We ran HSE06+D3(BJ) on trigonal ReMo3S7Se in P3m1, No. 156 and found that its volume of the conventional unit cell (Z = 1) is 202.7 Å³ and its volume per atom is 16.89 Å³.

When CuO in P63mc is calculated with DFT (PBEsol), the volume of the conventional unit cell (4 atoms) is 43.83 Å³.

When monoclinic LiCu2TaSe3S in Cm, No. 8 is calculated with DFT (PBEsol), the volume of the conventional unit cell (16 atoms) is 379.2 Å³.

We ran r2SCAN meta-GGA on BaAlSi in P213 and found that its volume of the conventional unit cell (Z = 4) is 336.8 Å³.

We ran r2SCAN meta-GGA on Cr3RuRh2 in P4/mmm and found that its volume of the conventional unit cell is 81.06 Å³ and its number of atoms in the cell is 6.

We ran r2SCAN meta-GGA on tetragonal MnCoGa2 in I4/mmm, No. 139 and found that its volume of the conventional unit cell is 104.6 Å³ and its number of atoms in the cell is 8.

When cubic Gd3GaO in Pm-3m, No. 221 is calculated with r2SCAN meta-GGA, the volume of the conventional unit cell is 107.5 Å³ and the number of formula units Z is 1.

When monoclinic Ba2GeSe4 in P21/m, No. 11 is calculated with r2SCAN meta-GGA, the volume of the conventional unit cell (Z = 2) is 442.1 Å³.

We ran r2SCAN meta-GGA on orthorhombic HfPtSi in Imm2, No. 44 and found that its volume of the conventional unit cell is 197.5 Å³ and its number of atoms in the cell is 12.

When monoclinic rhodium diantimonide (RhSb2) in P21/c, No. 14 is calculated with r2SCAN meta-GGA, the volume of the conventional unit cell (Z = 4) is 265.7 Å³.

We ran r2SCAN meta-GGA on monoclinic Li5Mg2Ag5 in C2/m, No. 12 and found that its volume of the conventional unit cell is 404.6 Å³ and its number of atoms in the cell is 24.

When ReNF4 in I4 is calculated with r2SCAN+rVV10, the volume of the conventional unit cell is 160.3 Å³ and the number of formula units Z is 2.